| Crystal | Space group | System | Functional | Remark | Result |
|---|---|---|---|---|---|
| Hf3PtN | Cmcm, no. 63 | - | r²SCAN | - | crystallographic density Dx 15.00 g/cm3; decomposition energy ΔEd (compound minus competing phases) -13 meV atom⁻¹; cohesive energy Ec 7.28 eV atom⁻¹; Fermi-level density of states 0.43 per eV per atom |
| Al3PAsSb | Cm, no. 8 | - | DFT-LDA | doubtful | orientationally averaged effective hole mass (harmonic average) 0.408 mₑ |
| BaBO3 | P1, no. 1 | - | r²SCAN | - | longest B bond length in the first coordination shell 1.451 angstrom |
| Co3Sb(010) slab | Cmcm, no. 63 | slab: large | RPBE | relaxed again to a b axis 7% longer than its try's | DFT (RPBE) adsorption energy for O* 1.06 eV |